| Crystal | Space group | Theory | Result |
|---|---|---|---|
| SnAuYSe3 | Pnma | r2SCAN+rVV10 | E(VB) − E(VB−1) 0.14 eV |
| Pt2CoCr | P4/mmm | MS-PBEl | D(E) averaged from about 0.2 eV below to about 0.2 eV above E_F 0.876 states/eV per atom; ⟨v_F⟩ 3.406 10⁵ m/s; spin polarization near E_F 31.84 %; maximum local spin moment 2.681 μ_B |